zinc-blende GaAs (F-43m) was studied in DFT-r2SCAN, where its unit cell volume equals 183.2 Å³, its number of atoms in the cell equals 8 and its volume per atom equals 22.90 Å³.
Within DFT-HSE06, GaInAg2S4 (I-4, no. 82) is found to have a unit cell volume (16 atoms) of 372.3 Å³.
Co2Cr2V3Ta (I4mm, no. 107) was studied in PET-OMat-S (machine-learned potential), where its unit cell volume (Z = 2) equals 204.9 Å³.
Bi2RuFeO6 (R3) was studied in DFT-PBE, where its unit cell volume (hexagonal axes) equals 385.4 Å³ and its number of atoms in the cell equals 30.